orthorhombic LaYPd2 intermetallic [Amm2] was studied in DFT-r2SCAN, where its shear modulus μ equals 24.4 GPa, its elastic modulus equals 66.3 GPa, its Poisson's ratio equals 0.36, its density ρ equals 7.64 g/cm^3, its bulk modulus equals 78.3 GPa and its A^U equals 0.39.
Within DFT-r2SCAN, RuGe2 [C2/m] is found to have a magnetic moment per atom of 0.0 μ_B/atom.
cubic Sr2HfTiO6 (strontium hafnium titanium oxide) [Fm-3m] was studied in DFT-r2SCAN, where its volume per atom equals 13 A^3/atom.
Within MACE-MPA-0 (machine-learned potential), tetragonal zirconium germanate [I4_1md] (at the lattice parameters of ZrPbO4) is found to have a lowest zone-center optical phonon frequency (negative if imaginary) of -250.1 cm⁻¹.